Computed values

When Hg3Sb2At2 (P-1) is calculated with r2SCAN+rVV10, the unit cell volume is 240.8 Å³ and the number of formula units Z is 1.

We ran DFT-HSE06 on AlSe (R3m) and found that its unit cell volume (hexagonal axes) is 336.4 Å³ and its number of formula units Z is 6.

When LiO (P-6m2) is calculated with optB88-vdW, the unit cell volume is 33.33 Å³ and the number of atoms in the cell is 4.

We ran DFT-PBEsol on ordered Ta0.5Nb0.5VO3 (R3) and found that its unit cell volume (hexagonal axes) is 317.5 Å³ and its number of atoms in the cell is 30.

We ran DFT-PBE on BrMn2P (Cm) and found that its unit cell volume (Z = 2) is 159.7 Å³ and its volume per atom is 19.97 Å³.

We ran WC on NiPdSiSr (P6_3mc) and found that its unit cell volume (8 atoms) is 154.8 Å³.

We ran DFT-PBEsol on α-CsPbI3 (Pm-3m) and found that its unit cell volume is 245.3 Å³, its number of atoms in the cell is 5 and its volume per atom is 49.06 Å³.

We ran PET-OMat-S (machine-learned potential) on SSeTeZn3 (P3m1) and found that its unit cell volume is 292.2 Å³, its number of atoms in the cell is 12 and its volume per atom is 24.35 Å³.

When CaCo2Ge2 (I4/mmm) is calculated with MACE-MPA-0 (machine-learned potential), the unit cell volume is 163.5 Å³ and the number of formula units Z is 2.

When Ca2AuGa3 (Cm) is calculated with DFT-HSE06, the unit cell volume is 258.0 Å³ and the number of atoms in the cell is 12.

When Hg2SnSiAs4 (I-4) is calculated with DFT-r2SCAN, the unit cell volume is 419.9 Å³ and the number of atoms in the cell is 16.

When AlAsHRb (P3m1) is calculated with DFT-PBEsol, the unit cell volume (Z = 1) is 90.20 Å³.